Computed values

| compound | space group | method | remark | result | measured |
|---|---|---|---|---|---|
| K2MnO2 | Ibam | r2SCAN meta-GGA | - | largest local moment 3.79 μB; μ0M 0.00 T; E(lowest non-FM order) − E(FM) -217 meV per magnetic atom | - |
| Gd2FeB6 | Pmma, no. 51 | DFT (PBE) | - | largest local moment 6.89 μB; μ0M 1.72 T; unsigned degree of spin polarisation at EF 54 %; E(lowest non-FM order) − E(FM) 1 meV per magnetic atom | - |
| LaZnIn | P63/mmc, no. 194 | r2SCAN meta-GGA | - | largest local moment 0.06 μB; μ0M 0.02 T; unsigned degree of spin polarisation at EF 0.0 % | - |
| Ta3Co2Si | Fd-3m | r2SCAN meta-GGA | the magnetic order is undecided | largest local moment 1.06 μB; μ0M 0.28 T; unsigned degree of spin polarisation at EF 11 % | - |
| MnAlSiO5 | Pnnm, no. 58 | r²SCAN+U | - | largest local moment 3.26 μB; μ0M 0.00 T; E(lowest non-FM order) − E(FM) -53 meV per magnetic atom | - |
| vanadium ferrite | Imma, no. 74 | r²SCAN+U | - | largest local moment 3.71 μB; μ0M 0.15 T; E(lowest non-FM order) − E(FM) -143 meV per magnetic atom | Fe2VO4 (spinel, Fd-3m): saturation moment per atom 0.103 μB (4.2 K) |
| ZnMn4O5 | I-4m2 | r²SCAN+U | - | largest local moment 4.00 μB; μ0M 0.00 T; E(lowest non-FM order) − E(FM) -161 meV per magnetic atom | - |
| Co2(AsO4)Cl | I41/amd, no. 141 | r²SCAN+U | - | largest local moment 2.59 μB; μ0M 0.00 T; E(lowest non-FM order) − E(FM) -20 meV per magnetic atom | - |
| K2Cu2TeO6 | C2/m, no. 12 | r2SCAN meta-GGA | - | largest local moment 0.65 μB; μ0M 0.00 T; E(lowest non-FM order) − E(FM) -15 meV per magnetic atom | - |
| KScV3O5 | Pm, no. 6 | r²SCAN+U | - | largest local moment 2.19 μB; μ0M 0.00 T; E(lowest non-FM order) − E(FM) -228.5 meV per magnetic atom | - |
| LaScSb | I4/mmm, no. 139 | r2SCAN meta-GGA | - | largest local moment 0.66 μB; μ0M 0.24 T; unsigned degree of spin polarisation at EF 28 %; E(lowest non-FM order) − E(FM) 7 meV per magnetic atom | - |
| Cu2Fe2TeS3 | C2, no. 5 | r2SCAN meta-GGA | - | largest local moment 3.33 μB; μ0M 0.00 T; E(lowest non-FM order) − E(FM) -352 meV per magnetic atom | - |